{"compound": "rock-salt AgBr", "space_group": "Fm-3m", "method": "DFT (PBE)", "cell volume V (Z = 4) [Å³]": 199.6, "volume per atom [Å³]": 24.95}
{"compound": "Hg4SSe2Te", "space_group": "No. 156", "method": "SevenNet-0 (machine-learned potential)", "unit cell volume [Å³]": 251.2, "number of formula units Z": 1}
{"compound": "rocksalt BaTe", "method": "hybrid DFT (HSE06)", "unit-cell volume (8 atoms) [Å³]": 350.0}
{"compound": "B1 MgS", "method": "DFT (r2SCAN)", "unit cell volume (8 atoms) [Å³]": 140.0, "volume per atom [Å³]": 17.50}
{"compound": "V3WSi2", "space_group": "Fmm2", "method": "hybrid DFT (HSE06)", "unit cell volume (Z = 4) [Å³]": 319.6}
{"compound": "KLaTi2O6", "space_group": "Amm2", "method": "SevenNet-0 (machine-learned potential)", "unit-cell volume [Å³]": 246.6, "number of formula units Z": 2, "volume per atom [Å³]": 12.33}
{"compound": "Sn3Ta2NbS6", "space_group": "P63", "method": "r2SCAN+rVV10", "unit-cell volume [Å³]": 492.7, "number of atoms in the cell": 24}
{"compound": "MgNiP", "space_group": "P-6m2", "method": "DFT (r2SCAN)", "unit cell volume (3 atoms) [Å³]": 44.32}
{"compound": "TiV3Ru4", "space_group": "No. 123", "method": "DFT (PBEsol)", "cell volume (Z = 1) [Å³]": 106.8}
{"compound": "Sr2RuBO6", "space_group": "No. 225", "method": "SCAN+rVV10", "remark": "not the ground state", "unit-cell volume (40 atoms) [Å³]": 412.5}
{"compound": "VNbO4", "space_group": "No. 119", "method": "MACE-MPA-0 (machine-learned potential)", "unit cell volume [Å³]": 154.8, "number of atoms in the cell": 12, "volume per atom [Å³]": 12.90}
{"compound": "hcp Zn", "space_group": "No. 194", "method": "RPBE", "unit-cell volume [Å³]": 32.04, "number of atoms in the cell": 2}